Computed values

Ga3ScAl2N6 (space group P31m) was studied in DFT-PBEsol, where its unit cell volume (12 atoms) equals 137.7 Å³. Within r²SCAN+rVV10, Ga5B3N7As (space group P3m1) is found to have a unit cell volume (Z = 1) of 169.0 Å³. Si2CGe (space group P3m1) was studied in DFT-r2SCAN, where its unit cell volume equals 122.1 Å³, its number of atoms in the cell equals 8 and its volume per atom equals 15.26 Å³. Within DFT-r2SCAN, CuZn2GaTe4 (space group I-4) is found to have a unit cell volume (16 atoms) of 447.0 Å³. Within DFT-r2SCAN, Mn3FeSb4 (space group C2/m) is found to have a unit cell volume (16 atoms) of 335.5 Å³. Within DFT-PBE, Li2BiAsO6 (space group R3) is found to have a unit cell volume (hexagonal axes) of 346.0 Å³ and a number of formula units Z of 3. PbLa2SnO6 (space group R3) was studied in PBEsol+D3(BJ), where its unit cell volume (hexagonal axes) equals 472.0 Å³ and its number of atoms in the cell equals 30. Within OFR2, Cd2SiS4 (space group I-42m) is found to have a unit cell volume of 336.4 Å³ and a number of atoms in the cell of 14.